DFT results

According to r²SCAN, Fe4CoPtSi2 [P-4m2] has a main component V_zz of the EFG tensor at Co of -1.09 ×10²¹ V/m², a (V_xx − V_yy)/V_zz at the Co site of 0.00, a magnitude of the Co quadrupole coupling constant of 11.1 MHz and a highest NQR transition frequency for Co of 2.37 MHz.

According to r²SCAN, AgMn4S8 [F-43m] has a bulk modulus B of 62 GPa.

According to r²SCAN, SrIn2N2 [P63/mmc] has an ω_max of 521 1/cm, a highest LO phonon frequency at Γ of 515 1/cm, a first moment of the normalized phonon density of states of 252 1/cm, a first-moment Debye temperature of 483 K, a largest gap in the phonon spectrum of 100 1/cm and a zero-point energy correction of 46.8 meV per atom.

At the r2SCAN with HSE06 band edges level, Ge_As in zinc diarsenide [P43212] (Wyckoff position 8b at (0.17, 0.69, 0.45), most favourable chemical potential limit for the defect) (remark: further charges may be stable) shows a defect formation energy of the 0 charge state for E_F at the valence band edge of 1.14 eV and a defect formation energy of the -1 charge state for E_F at the valence band edge of 1.63 eV.

At the r2SCAN with HSE06 band edges level, H_i in KTaS5 [P21/c] shows a ZPL position for hole capture by a center of charge 0 of 1.23 eV and a classical activation energy for non-radiative capture of a hole by the defect with charge 0 of 0.01 eV.

At the r²SCAN level, Ti4RhIr2 [R-3m] shows a Re ε_r at 633 nm wavelength of 5.2 and an ε_2 at 633 nm of 21.

At the r2SCAN + spin-orbit coupling level, conduction electrons in sodium zinc fluoride [Pnma] shows a maximum power factor divided by relaxation time at 300 K of 3.0 ×10¹⁰ W/(m K² s), a maximum power factor divided by relaxation time at 600 K of 8.3 ×10¹⁰ W/(m K² s) and a maximum power factor divided by relaxation time at 900 K of 15 ×10¹⁰ W/(m K² s).

At the r2SCAN+rVV10 level, non-crystalline silicon phosphorus aluminum oxide (P/(Si+P+Al) = 0.3, Al/(Si+P+Al) = 0.1) (remark: a learned potential made the glass; this method failed its lab check; its conductivities tend to be low) shows a thermal conductivity at 300 K from Allen-Feldman theory of 0.851 W/(m K) and a thermal diffusivity coefficient at 300 K of 0.501 mm²/s.

At the r²SCAN level, AgBiZrS4 [Imma] shows a per-atom electron population of the occupied S(3p) states of 4.7 and an occupied S 3p band center relative to the valence band maximum of -2.77 eV.

According to r2SCAN+U and HSE06, scheelite-type UGeO4 has an electronic dielectric constant of 4.39, an ionic part of the relative permittivity of 18.9, a RI of 2.09, a refractive index anisotropy (Δn) of 0.062, a normal-incidence reflectivity from ε_∞ of 0.125 and an electronic contribution to the polarizability of 9.30 Å³ per formula unit.

At the HSE level, an As_Ga-As_Ga pair in gallium arsenide (remark: shallow levels aren't counted) shows a highest stable q of 3 e.

At the GGA-PBEsol level, ordered Cd0.25Zn0.75S0.75Se0.25 [R3m] (remark: without LO-TO splitting) shows an ω_max(Γ) of 335 1/cm.

According to r²SCAN, Cu8Ge [I4/mmm] has a lattice parameter a of 7.615 Å, a c-axis length of 3.684 Å, a volumetric mass density of 9.033 g/cc, an average nearest-neighbor distance of 2.520 Å, a shortest bond length from Ge to its first coordination sphere of 2.555 Å and a longest Ge–X distance (X = first-shell neighbor) of 2.583 Å.

According to r2SCAN+rVV10, AlInAs2(001) [P-4m2] [zincblende (100)] on SnO(001) [P4/nmm] has a separation work of 0.265 J m-2, a minimum interfacial distance of 3.40 Å and an interfacial dipole shift of 0.499 eV.

At the r²SCAN level, KGeSb [P3m1] shows a m_h* (harmonic average over directions) of 0.249 m0.

According to HSE, AgAlS2(110) [I-42d] on AgGaS2(110) [I-42d], fit 3 (remark: this method missed its lab check) has a ΔE_v (AgAlS2 relative to AgGaS2) of -0.30 eV and a ΔE_c (AgAlS2 relative to AgGaS2) of 0.61 eV.